DFT results

[DFT-r2SCAN] Mg3Pd4 [R-3]: formation energy = -0.66 eV atom⁻¹
[DFT-PBEsol] TaGe [Pnma]: formation energy = -0.15 eV atom⁻¹
[DFT-r2SCAN] Ba2HFBr2 [P-4m2]: formation energy = -2.62 eV atom⁻¹
[r2SCAN+U] LiVO2 [C2/m]: formation energy = -2.48 eV atom⁻¹